Simulation summary

Sr2GaTeSe5 [Cmc21] | r²SCAN+rVV10 | Fermi-level DOS including spin-orbit effects: 0.07 per eV per atom
RuTa3S6 [P6322] | r²SCAN | Fermi-level DOS including spin-orbit effects: 0.36 per eV per atom | cohesive energy Ec including the spin-orbit interaction: 5.76 eV per atom